We ran DFT (PBEsol) on Co2GeSi [#51] (remark: another spin order may be lower) and found that its total magnetic moment per formula unit is 0.89 μB.
We ran DFT (r2SCAN) on Ce4IrO9 [#69] (remark: the magnetic order is undecided) and found that its total magnetic moment per formula unit is 1.00 μB.
When Cu2SeSO8 [#38] is calculated with DFT (PBEsol) (remark: another spin order may be lower), the total magnetic moment per formula unit is 2.00 μB.
When Mn2NiSi [#139] is calculated with vdW-DF (remark: another spin order may be lower), the total magnetic moment per formula unit is 3.07 μB.
When GdTaO4 [P2/c] is calculated with hybrid DFT (HSE06) (remark: the magnetic order is undecided), the total magnetic moment per formula unit is 0.00 μB.
We ran DFT (r2SCAN) on Li5BaCu3 [#191] and found that its total magnetic moment per formula unit is 0.83 μB.
When Y8Bi5Ge3Te24 [#8] is calculated with r2SCAN+rVV10, the total magnetic moment per formula unit is 0.00 μB.
We ran hybrid DFT (HSE06) on SrPbO3 (strontium plumbate) [#148] and found that its total magnetic moment per formula unit is 0.00 μB.
We ran r2SCAN+rVV10 on Mg3VN2Se2 [P21/c] and found that its total magnetic moment per formula unit is 0.00 μB.
We ran HSE06+D3 on NiSnGe2As4 [#121] and found that its total magnetic moment per formula unit is 0.00 μB.
When K2RhF6 (potassium hexafluororhodate(IV)) [#164] is calculated with DFT (r2SCAN), the total magnetic moment per formula unit is 0.00 μB.
When TlNiSnO4 [P-3m1] is calculated with DFT (r2SCAN), the total magnetic moment per formula unit is 0.00 μB.
When MnCu3 [#221] is calculated with DFT (r2SCAN), the total magnetic moment per formula unit is 0.00 μB.
When LaNiO3 [P63/mmc] is calculated with DFT (r2SCAN), the total magnetic moment per formula unit is 0.00 μB.
When Cs3Rb2Ca2Cl9 [I4/mmm] is calculated with r2SCAN+rVV10, the total magnetic moment per formula unit is 0.00 μB.
We ran DFT (r2SCAN) on Sr8Ni7H24 [#139] (remark: the magnetic order is undecided) and found that its total magnetic moment per formula unit is 0.59 μB.
When BaAg2MnSe4 [#23] is calculated with MS1 (remark: another spin order may be lower), the total magnetic moment per formula unit is 3.29 μB.
When C3H2S3 [#1] is calculated with rev-vdW-DF2, the total magnetic moment per formula unit is 0.00 μB.
When FeNiSi4 [I41/amd] is calculated with DFT (r2SCAN), the total magnetic moment per formula unit is 0.00 μB.
We ran r2SCAN+rVV10 on Sn2(BO3)F [#150] and found that its total magnetic moment per formula unit is 0.00 μB.
When Na3AsS4 (sodium thioarsenate) [#36] is calculated with DFT (r2SCAN), the total magnetic moment per formula unit is 0.00 μB.
We ran DFT (PBEsol) on CuCdSn2O6 [#146] (remark: another spin order may be lower) and found that its total magnetic moment per formula unit is 1.0 μB.
We ran DFT (r2SCAN) on Fe2CoPt6Ni3 [C2/m] (remark: another spin order may be lower) and found that its total magnetic moment per formula unit is 14.08 μB.
We ran DFT (r2SCAN) on Ga4Si [#12] and found that its total magnetic moment per formula unit is 0.00 μB.